DFT results

Within r2SCAN+rVV10, K₂PdBr₄ in I4/mmm is found to have a unit cell volume (14 atoms) of 429.0 Å³.

In₂IClBr₄ in P1 was studied in rVV10, where its unit cell volume equals 260.3 Å³ and its number of formula units Z equals 1.

Within DFT (r2SCAN), KZnScTe3 in Cmmm is found to have a unit cell volume (Z = 4) of 777.1 Å³.

Within DFT (r2SCAN), TaWGe₂ in P4/mmm is found to have a unit cell volume of 69.34 Å³, a number of atoms in the cell of 4 and a volume per atom of 17.34 Å³.

Within MACE-MPA-0 (machine-learned potential), BaAg₂O₂ in I4₁/amd is found to have a unit cell volume of 394.7 Å³ and a number of atoms in the cell of 20.

Within EAM (force field), Pt in Fm-3m is found to have a unit cell volume of 60.24 Å³, a number of atoms in the cell of 4 and a volume per atom of 15.06 Å³.

cubic InN was studied in MS0, where its unit cell volume equals 125.9 Å³ and its number of formula units Z equals 4.

InAlO₃ in R3c was studied in DFT (PBEsol), where its unit cell volume (hexagonal axes, Z = 6) equals 306.4 Å³.

Within SevenNet-0 (machine-learned potential), Sn2HfZrO6 in P4mm is found to have a unit cell volume (10 atoms) of 147.7 Å³.

La₄GeSi₃ in Pmm2 was studied in DFT (PBEsol), where its unit cell volume equals 200.5 Å³, its number of formula units Z equals 1 and its volume per atom equals 25.06 Å³.

SnO₂ in C2/c was studied in PET-OMAD-S+D3(BJ) (machine-learned potential), where its unit cell volume (Z = 8) equals 355.7 Å³ and its volume per atom equals 14.82 Å³.

AuCu in P6₃/mmc was studied in DFT (PBEsol), where its unit cell volume equals 66.87 Å³ and its number of formula units Z equals 2.